PtSi2 (Pnnm)
functional: the Boltzmann equation for a metal (r2SCAN, scaled by Ziman's formula, with PBEsol's spin-orbit correction)
phonon-limited resistivity at 77 K from the Ziman formula (r2SCAN, including any spin-orbit correction): 4.12 μΩ·cm

Zn4Au3Rb3 (P-3m1)
functional: the Boltzmann equation for a metal (r2SCAN, scaled by Ziman's formula, with PBEsol's spin-orbit correction)
phonon-limited resistivity at 77 K from the Ziman formula (r2SCAN, including any spin-orbit correction): 5.05 μΩ·cm